{"formula": "Sr2EuI6", "sg": "C2/m", "xc": "r²SCAN+rVV10", "shortest Eu–I bond length [Å]": 3.25, "shortest Sr–I bond length [Å]": 3.28}
{"formula": "BaP4Te2", "sg": "#62", "xc": "r²SCAN+rVV10", "remark": "without LO-TO splitting", "ω_max(Γ) [1/cm]": 497}
{"formula": "Hf4AlC2Bi", "sg": "#187", "xc": "r²SCAN", "average volume per atom [A^3/atom]": 17.3}
{"formula": "ordered AgGa0.5Al1.5", "sg": "#11", "xc": "r²SCAN", "Re εr at 633 nm wavelength": -15, "Im(ε) at 633 nm": 36}
{"formula": "Ba2YB2O6Cl", "sg": "#11", "case": "neutral B-site vacancy (site 1 of 2), calculated in a cell of 48 atoms", "xc": "RS-DDH", "remark": "doubtful", "calculated largest spacing between adjacent energy levels near the Fermi level [eV]": 3.185}
{"formula": "Mg2Ir3Sn", "sg": "R-3m", "xc": "r²SCAN", "absorption cross section per unit volume of a small sphere in water from 400 to 700 nm [μm²/μm³]": 17, "absorption cross section per unit volume of a small sphere in water from 700 to 1350 nm [μm²/μm³]": 4.3}
{"formula": "Nb4ZnC2Sb", "sg": "P-6m2", "xc": "r²SCAN", "hyperbolic bandwidth [eV]": 0.00, "average interband contribution to Im(ε) in the 800–2500 nm range": 42}
{"formula": "CrSiO2", "sg": "#13", "xc": "r²SCAN+U", "density of states at the Fermi level [per eV per atom]": 0.16}
{"formula": "Cd3BeS4", "sg": "#121", "case": "interstitial Be", "xc": "r²SCAN with HSE06 band edges", "remark": "further charges may be stable", "charge-state transition level (2+/+) referenced to the VBM [eV]": 2.56, "charge-state transition level (2+/+) under the CBM [eV]": 0.14, "charge-state transition level (+/0) referenced to the VBM [eV]": 2.67, "charge-state transition level (+/0) under the CBM [eV]": 0.04}
{"formula": "ZnInAlTe3Se", "sg": "#1", "xc": "r²SCAN+rVV10 and r²SCAN", "electron Fröhlich coupling constant": 0.528, "binding energy of the electron polaron [meV]": 13, "electron polaron effective mass [m₀]": 0.45, "valence-band Fröhlich constant": 0.600, "polaron binding energy Ep (holes) [meV]": 15, "⟨ħω_LO⟩ [meV]": 26}
{"formula": "Zn2TiO4 (zinc orthotitanate)", "sg": "#95", "case": "(001) biaxial strain, ε = -0.75%", "xc": "rigid-ion Morse (force field)", "energy relative to the unstrained structure [meV/atom]": 0.853, "⟨σ∥⟩ (tension positive) [GPa]": -1.696}
{"formula": "Ca3Mg2Cu2As4", "sg": "#164", "xc": "HSE06", "formation energy [eV/atom]": -1.01}
{"formula": "Ba2SrNbO6", "sg": "#14", "xc": "r²SCAN", "compression modulus [GPa]": 102}
{"formula": "B19 WIr", "sg": "#51", "case": "+2.4% uniaxial deformation along [001]", "xc": "OFR2", "remark": "doubtful", "Fermi-surface average of vF [10⁵ m/s]": 5.154}
{"formula": "crystalline Hf3AlC4 on amorphous HfSiO4 with 2 O/nm² between them", "xc": "r²SCAN", "remark": "a learned potential made the glass; this method failed its lab check", "effective work function (EWF) [eV]": 3.876}
{"formula": "Ba3Pt3Zn", "sg": "#63", "xc": "r²SCAN", "partial DOS of Ba 5d states at EF per eV and Ba atom": 0.64, "partial DOS of Pt 5d states at EF per eV and Pt atom": 0.22, "partial DOS of Zn 3d states at EF per eV and Zn atom": 0.008}